DFT results

When MgNb8O14 (Pbam) is calculated with DFT (r2SCAN), the cell volume is 544.2 Å³ and the number of atoms in the cell is 46. When CoGeSTe (Cm) is calculated with DFT (r2SCAN), the volume of the conventional unit cell is 315.1 Å³ and the number of formula units Z is 4. We ran hybrid DFT (HSE06) on Pb6SSe5 (C2/m) and found that its conventional cell volume is 694.1 Å³, its number of formula units Z is 2 and its volume per atom is 28.92 Å³. When Zr6MnIn2 (P-62m) is calculated with DFT (r2SCAN), the unit cell volume (Z = 1) is 194.5 Å³. When ZrAs2O6F2 (P-3m1) is calculated with r²SCAN+D3(BJ), the cell volume V is 162.8 Å³ and the number of formula units Z is 1. When Ti3V3MoCo (Fmm2) is calculated with r²SCAN+rVV10, the unit-cell volume is 909.9 Å³ and the number of formula units Z is 8. We ran SevenNet-0 (machine-learned potential) on TiSi4C5 (R3m) and found that its volume of the conventional unit cell (hexagonal axes, Z = 3) is 328.2 Å³. When RbVBr3 (P63/mmc) is calculated with PET-OMat-S (machine-learned potential), the unit-cell volume (10 atoms) is 324.8 Å³.